Computed values

r²SCAN gives monoclinic Ir₂Si₃ (P2₁/m) a unit-cell volume (10 atoms) of 145.3 Å³.
HSE06 gives orthorhombic SrLaIr (Cmcm) a unit-cell volume of 398.9 Å³ and a number of atoms in the cell of 12.
r2SCAN+rVV10 predicts that triclinic MgCd₇Te₁₆ (P-1) has a unit-cell volume of 734.6 Å³, a number of atoms in the cell of 24 and a volume per atom of 30.61 Å³.
r²SCAN gives hexagonal PtZn₂Ge (P6₃/mmc) a unit-cell volume of 127.3 Å³, a number of atoms in the cell of 8 and a volume per atom of 15.91 Å³.
r2SCAN+U gives tetragonal CuCl₂ (I4₁/a) a unit-cell volume of 524.6 Å³, a number of atoms in the cell of 24 and a volume per atom of 21.86 Å³.
GFN1-xTB (tight binding) predicts that monoclinic SiC (Pm) has a unit-cell volume of 140.0 Å³ and a number of atoms in the cell of 12.
MACE-MPA-0+D3(BJ) (machine-learned potential) gives tetragonal La₂Ag₂Ti₃O₁₀ (I4/mmm) a unit-cell volume (Z = 2) of 426.4 Å³ and a volume per atom of 12.54 Å³.
r²SCAN predicts that Ta4FeNi (P4/mcc) has a unit-cell volume of 186.8 Å³, a number of atoms in the cell of 12 and a volume per atom of 15.57 Å³.